Computed values

We ran the study of adsorption in HSE06+D4 (starting from r²SCAN's structures) on the (0001) surface of Ni3In2Sb in P6/mmm and found that its HSE06-D4 Ead of H is -0.71 eV, its HSE06-D4 Ead of S is -1.37 eV and its difference in adsorption energies ΔE_ads(H) − ΔE_ads(S) from D4-corrected HSE06 is 0.66 eV. We ran the study of adsorption in HSE06+D4 (starting from r²SCAN's structures) on the (10-10) surface of Hf5ZrN6 in P3m1 (remark: on one of two sides that nearly tie) and found that its HSE06-D4 Ead of H is -0.97 eV and its difference in adsorption energies ΔE_ads(H) − ΔE_ads(N) from D4-corrected HSE06 is 0.09 eV. When the (001) surface of Rh3ZnAl2 in P4/mmm is calculated with the study of adsorption in HSE06+D4 (starting from r²SCAN's structures), the HSE06-D4 Ead of H is -0.70 eV, the CO adsorption energy (HSE06+D4) is -2.36 eV and the HSE06-D4 adsorption energy of H relative to that of CO is 1.66 eV. When the (20-1) surface of Tl2Sn2S3 in C2/c is calculated with the study of adsorption in HSE06+D4 (starting from r²SCAN+rVV10's structures) (remark: at this coverage), the HSE06-D4 Ead of H is 1.02 eV. We ran the study of adsorption in HSE06+D4 (starting from r²SCAN's structures) on the (110) surface of Al2GeS in I-42d and found that its HSE06-D4 Ead of H is -0.13 eV.